Within DFT (r2SCAN), BaSn(OH)6 (P21/c) is found to have a volume of the conventional unit cell (56 atoms) of 579.6 Å³.
ordered Sr$_{0.5}$Ca$_{1.5}$P (No. 166) was studied in r²SCAN+D3(BJ), where its unit-cell volume (hexagonal axes) equals 1298 Å³, its number of atoms in the cell equals 36 and its volume per atom equals 36.05 Å³.
iridium oxide (IrO$_2$) (No. 136) was studied in optB88-vdW, where its volume of the conventional unit cell (6 atoms) equals 65.22 Å³.
Li2Ag4CoO4 (P42/nmc) was studied in PBE+U, where its unit cell volume (22 atoms) equals 279.2 Å³ and its volume per atom equals 12.69 Å³.
1T-HfS2 (P-3m1) was studied in r²SCAN+rVV10, where its conventional cell volume (Z = 1) equals 66.74 Å³.
Within r²SCAN+rVV10, Ge5 Te6 (No. 166) is found to have a unit cell volume (hexagonal axes) of 893.3 Å³ and a number of atoms in the cell of 33.
tetragonal barium titanate (No. 99) was studied in DFT (PBEsol), where its unit cell volume (Z = 1) equals 63.76 Å³.
Within B3LYP, Al1 Bi7 O28 Si8 (No. 5) is found to have a cell volume (Z = 2) of 1193 Å³ and a volume per atom of 13.56 Å³.
Within MACE-MPA-0 (machine-learned potential), Co1 Ni2 Sr1 (No. 166) is found to have a cell volume V (hexagonal axes, Z = 3) of 229.6 Å³ and a volume per atom of 19.13 Å³.
MgZnSe2 (R3m) was studied in PET-OMat-S (machine-learned potential), where its unit-cell volume (hexagonal axes, 12 atoms) equals 303.5 Å³ and its volume per atom equals 25.29 Å³.
C2 Ta1 Ti1 (No. 166) was studied in SevenNet-0 (machine-learned potential), where its cell volume V (hexagonal axes, 24 atoms) equals 257.6 Å³ and its volume per atom equals 10.73 Å³.
Within DFT (r2SCAN), Ag2 Er1 Se4 Tb1 (No. 35) is found to have a unit cell volume of 389.0 Å³, a number of atoms in the cell of 16 and a volume per atom of 24.31 Å³.
Li1 Mg1 Pt1 Sn1 (No. 216) was studied in DFT (PBEsol), where its unit cell volume (16 atoms) equals 263.9 Å³.
Within vdW-DF, tetragonal perovskite strontium zirconate is found to have a unit cell volume (20 atoms) of 293.5 Å³.
S1 Sb1 Se2 Zn1 (No. 2) was studied in r²SCAN+D3(BJ), where its unit cell volume equals 242.4 Å³ and its number of formula units Z equals 2.
Within PET-MAD-S 1.6 (machine-learned potential), cubic cesium lead fluoride (No. 221) is found to have a volume of the unit cell of 112.7 Å³ and a number of atoms in the cell of 5.